ZrRu3N4 (Cmmm) was studied in MACE-MPA-0 (machine-learned potential), where its cell volume V (Z = 2) equals 167.9 Å³. LuGeF5 (P2_1) was studied in DFT (PBE), where its cell volume V equals 222.5 Å³ and its number of atoms in the cell equals 14. zircon-type lutetium phosphate (I4_1/amd) was studied in HSE06 hybrid DFT, where its cell volume V equals 277.4 Å³, its number of formula units Z equals 4 and its volume per atom equals 11.56 Å³. Within CHGNet 0.3.0 (machine-learned potential), scheelite-type barium tungstate (I4_1/a) is found to have a cell volume V (Z = 4) of 422.4 Å³. AlF3 (aluminum fluoride) (Pm-3m) was studied in DFT (PBE), where its cell volume V equals 48.64 Å³ and its number of atoms in the cell equals 4. InGa3S4 (P3m1) was studied in r2SCAN+D3(BJ), where its cell volume V equals 180.4 Å³ and its number of formula units Z equals 1. Within PBE+D3(BJ), ReVS4 (P-6m2) is found to have a cell volume V of 97.04 Å³ and a number of formula units Z of 1. Within r2SCAN+D3(BJ)-ATM, LaLu3O4F4 (Imm2) is found to have a cell volume V of 324.7 Å³ and a number of formula units Z of 2. Ag6InSn (P4/mmm) was studied in DFT (PBE), where its cell volume V (8 atoms) equals 153.4 Å³. Hf2ZrAg (P4/mmm) was studied in HSE06 hybrid DFT, where its cell volume V equals 85.57 Å³ and its number of formula units Z equals 1. Sr2CuTeF3 (P4/nmm) was studied in r2SCAN meta-GGA, where its cell volume V (14 atoms) equals 262.8 Å³. Within MACE-MPA-0 (machine-learned potential), TiFe3PtNi (Amm2) is found to have a cell volume V (12 atoms) of 155.8 Å³ and a volume per atom of 12.98 Å³. Within r2SCAN meta-GGA, Mn2As (dimanganese arsenide) (Pnma) is found to have a cell volume V (Z = 4) of 184.2 Å³ and a volume per atom of 15.35 Å³. Within r2SCAN meta-GGA, LiGe (Imma) is found to have a cell volume V (8 atoms) of 135.8 Å³ and a volume per atom of 16.98 Å³. Within r2SCAN meta-GGA, Ta2Zn (Fmmm) is found to have a cell volume V (12 atoms) of 202.1 Å³. Within DFT (PBEsol), NbC (niobium carbide) (F-43m) is found to have a cell volume V of 110.6 Å³ and a number of atoms in the cell of 8. Within DFT-LDA, VHfS3Se (P3m1) is found to have a cell volume V of 112.9 Å³ and a number of formula units Z of 1. BaCuAlH6 (F-43m) was studied in PET-MAD-S 1.6 (machine-learned potential), where its cell volume V (Z = 4) equals 421.7 Å³ and its volume per atom equals 11.71 Å³. Within EAM (force field), B2 MgAu (Pm-3m) is found to have a cell volume V of 38.17 Å³ and a number of formula units Z of 1. Within r2SCAN meta-GGA, La3LuNi4Sn2 (Amm2) is found to have a cell volume V of 430.9 Å³ and a number of formula units Z of 2. Pt7Ni (Fm-3m) was studied in MACE-MPA-0 (machine-learned potential), where its cell volume V (32 atoms) equals 486.5 Å³. K2CoPdCl6 (P21/c) was studied in r2SCAN+U+rVV10, where its cell volume V (20 atoms) equals 460.2 Å³. Within DFT (PBEsol), BaAl2Se4 (Cccm) is found to have a cell volume V of 784.0 Å³ and a number of atoms in the cell of 28. Within MACE-MPA-0 (machine-learned potential), CaPbHfNbO6 (P4/nmm) is found to have a cell volume V of 275.7 Å³ and a number of formula units Z of 2.